r2SCAN+rVV10 run on C12H8FeN10 [C2/m] finished: entropy of lattice vibrations at 50 K = 50 J/(mol K), entropy of lattice vibrations at 100 K = 121 J/(mol K), entropy of lattice vibrations at 200 K = 254 J/(mol K), entropy of lattice vibrations at 298 K = 372 J/(mol K), entropy of lattice vibrations at 600 K = 670 J/(mol K), entropy of lattice vibrations at 1000 K = 967 J/(mol K)
r2SCAN run on Sr2O2F2 [C2/m] finished: entropy of lattice vibrations at 50 K = 10.2 J/(mol K), entropy of lattice vibrations at 100 K = 42.0 J/(mol K), entropy of lattice vibrations at 200 K = 108.0 J/(mol K), entropy of lattice vibrations at 298 K = 157.2 J/(mol K), entropy of lattice vibrations at 600 K = 253.8 J/(mol K), entropy of lattice vibrations at 1000 K = 328.2 J/(mol K)
r2SCAN run on orthorhombic potassium calcium fluoride (KCaF3) [Pnma] finished: entropy of lattice vibrations at 50 K = 15.0 J/(mol K), entropy of lattice vibrations at 100 K = 49.0 J/(mol K), entropy of lattice vibrations at 200 K = 108.5 J/(mol K), entropy of lattice vibrations at 298 K = 151.0 J/(mol K), entropy of lattice vibrations at 600 K = 233.5 J/(mol K), entropy of lattice vibrations at 1000 K = 296.0 J/(mol K)
r2SCAN run on SD-Li2PO2N finished: entropy of lattice vibrations at 50 K = 1.8 J/(mol K), entropy of lattice vibrations at 100 K = 10.2 J/(mol K), entropy of lattice vibrations at 200 K = 40.2 J/(mol K), entropy of lattice vibrations at 298 K = 71.4 J/(mol K), entropy of lattice vibrations at 600 K = 150.0 J/(mol K), entropy of lattice vibrations at 1000 K = 219.6 J/(mol K)